tetragonal Y2Pd2O5 [P42/m, tetragonal]
functional: r2SCAN meta-GGA
unit-cell volume: 224.2 Å³
number of atoms in the cell: 18

rhombohedral KIrSe2 [R-3m, rhombohedral]
functional: r2SCAN+rVV10
unit-cell volume (hexagonal axes, Z = 3): 269.6 Å³
volume per atom: 22.47 Å³

monoclinic Nb3W2Mo [P2/m, monoclinic]
functional: HISS
unit-cell volume: 99.37 Å³
number of formula units Z: 1

orthorhombic ZrTi3N2 [Amm2, orthorhombic]
functional: HSE06 hybrid DFT
unit-cell volume: 156.3 Å³
number of formula units Z: 2
volume per atom: 13.03 Å³

tetragonal Mg2Zr2PdAuIn2 [P-4m2, tetragonal]
functional: PET-OMat-S (machine-learned potential)
unit-cell volume: 161.1 Å³
number of formula units Z: 1
volume per atom: 20.13 Å³

LiNi2O4 [Imma]
functional: r2SCAN+U
unit-cell volume (28 atoms): 258.4 Å³

orthorhombic W3MoN4 [Fmm2, orthorhombic]
functional: DFT (PBEsol)
unit-cell volume (64 atoms): 644.0 Å³

trigonal GaAlSb2 [P3m1, trigonal]
functional: DFT (PBEsol)
unit-cell volume: 231.4 Å³
number of formula units Z: 2

fluorite-type CoSi2 [Fm-3m]
functional: r2SCAN meta-GGA
unit-cell volume: 150.1 Å³
number of formula units Z: 4

Ag2TeSe2S [P21/c]
functional: HSEsol
unit-cell volume (24 atoms): 570.0 Å³

NaLi2As [Fm-3m]
functional: DFT (PBEsol)
unit-cell volume (Z = 4): 260.0 Å³

TiNb2C2 [P4/mbm]
functional: r2SCAN meta-GGA
unit-cell volume: 116.0 Å³
number of atoms in the cell: 10

chalcopyrite copper aluminum diselenide
functional: r2SCAN+rVV10
unit-cell volume: 341.9 Å³
number of atoms in the cell: 16
volume per atom: 21.37 Å³

tetragonal Ba4AuGa [P4/mmm, tetragonal]
functional: r2SCAN meta-GGA
unit-cell volume: 260.9 Å³
number of atoms in the cell: 6
volume per atom: 43.48 Å³

monoclinic ZnCd3Ge2Pb2As8 [C2, monoclinic]
functional: PET-MAD-S 1.6 (machine-learned potential)
unit-cell volume: 855.4 Å³
number of atoms in the cell: 32

orthorhombic ErNi2ScO5 [Cmc21, orthorhombic]
functional: r2SCAN+U
unit-cell volume (36 atoms): 382.3 Å³